First-principles data

Crystal & Theory & Interface energy [J/m²] \\
\hline
NiSi$_2$ contact on Si(110), with segregated As & r²SCAN & 0.82 \\
NbPd$_3$ contact on SiGe(110) & r²SCAN & 0.11 \\
HfRu contact on α-Ga$_2$O$_3$(0001) & r²SCAN & -0.04 \\
ScB$_{12}$ contact on c-BN(001) & r²SCAN & 2.43 \\
Pd contact on BeTe(110) & r²SCAN & -0.47 \\
Os contact on AlSb(001) & r²SCAN & 1.45 \\
Lu$_5$Si$_3$ contact on Ge(001) & r²SCAN & 0.13 \\
CuTe contact on Si(110) & r²SCAN & 0.92 \\